{"compound": "Ga6Se3S2", "space_group": "C2/m, monoclinic", "method": "MACE-MPA-0 (machine-learned potential)", "unit-cell volume (Z = 2) [Å³]": 466.0}
{"compound": "Pd-Ag-Au compound Pd2AgAu9", "space_group": "P4/mmm, tetragonal", "method": "r2SCAN meta-GGA", "cell volume [Å³]": 204.2, "number of formula units Z": 1}